Computed values

Calculations on AgIn2BiI6 (R3) with HISS yield a unit cell volume (hexagonal axes, 30 atoms) of 1257 Å³ and a volume per atom of 41.91 Å³.

With r²SCAN, we obtain for GaAl4NAs4 (Imm2) a cell volume of 400.1 Å³ and a number of atoms in the cell of 20.

Calculations on Bi3O4F (C2/m) with r²SCAN+rVV10 yield a cell volume V (Z = 4) of 521.9 Å³ and a volume per atom of 16.31 Å³.

With r²SCAN+rVV10, we obtain for Tl2SnTe2 (P1) a cell volume V of 501.8 Å³ and a number of atoms in the cell of 15.

With GGA-PBE, we obtain for CaCd2PSb (P3m1) a unit cell volume of 131.7 Å³, a number of atoms in the cell of 5 and a volume per atom of 26.35 Å³.

Calculations on Ti3VCr2N2 (P-3m1) with r²SCAN (remark: doubtful) yield a unit cell volume of 201.3 Å³ and a number of formula units Z of 2.

With r²SCAN+rVV10, we obtain for Zn2OTe (P-4m2) a conventional cell volume of 73.92 Å³ and a number of formula units Z of 1.

With r²SCAN, we obtain for PbHgSn2Se4 (Pmmm) a unit-cell volume of 214.5 Å³ and a number of formula units Z of 1.

With r²SCAN, we obtain for PaHfMo2 (Fm-3m) a cell volume V (16 atoms) of 305.0 Å³ and a volume per atom of 19.06 Å³.

Calculations on PbGeP2 (I-42d) with r²SCAN yield a unit cell volume of 383.2 Å³, a number of formula units Z of 4 and a volume per atom of 23.95 Å³.

With r²SCAN, we obtain for BaAg5Cd (I-4m2) a volume of the unit cell of 305.6 Å³ and a number of formula units Z of 2.

With PBE+D3(BJ), we obtain for Pt2SSe3 (P3m1) a unit cell volume of 114.6 Å³ and a number of atoms in the cell of 6.

With r²SCAN, we obtain for Ti6FeCo (I4/mmm) a volume of the conventional unit cell (Z = 2) of 243.2 Å³.

Calculations on ScHf2Cu3 (P4/mmm) with TM (remark: doubtful: the cell isn't fully relaxed) yield a conventional cell volume of 98.98 Å³, a number of formula units Z of 1 and a volume per atom of 16.50 Å³.

With r²SCAN, we obtain for CdTeS3 (P21/c) a unit cell volume of 533.8 Å³ and a number of atoms in the cell of 20.

With r²SCAN, we obtain for CoPdPt (R3m) a cell volume (hexagonal axes, 9 atoms) of 126.4 Å³.

Calculations on Ga2V4O9 (C2/c) with r²SCAN+U yield a unit-cell volume of 601.2 Å³, a number of formula units Z of 4 and a volume per atom of 10.02 Å³.

Calculations on CdHg2S2Se (R3m) with r²SCAN yield a unit-cell volume (hexagonal axes) of 487.4 Å³ and a number of atoms in the cell of 18.

With GGA-PBEsol, we obtain for LaAgGa2Al (I-4m2) a volume of the unit cell (10 atoms) of 198.6 Å³.

With r²SCAN, we obtain for Al4C2SeS (I-4) a cell volume (16 atoms) of 253.3 Å³ and a volume per atom of 15.83 Å³.

Calculations on Tl3SeF (R3c) with vdW-DF-cx yield a conventional cell volume (hexagonal axes, 30 atoms) of 824.1 Å³ and a volume per atom of 27.47 Å³.

Calculations on In5Al3N4P4 (P3m1) with GGA-PBE yield a unit-cell volume of 301.1 Å³, a number of formula units Z of 1 and a volume per atom of 18.82 Å³.

Calculations on MgHg2Se3 (Cmc21) with PET-OMAD-S (machine-learned potential) yield a cell volume V (Z = 4) of 668.1 Å³.

With MACE-MPA-0 (machine-learned potential), we obtain for CaAl2Si2 (P-3m1) a unit cell volume of 104.8 Å³ and a number of formula units Z of 1.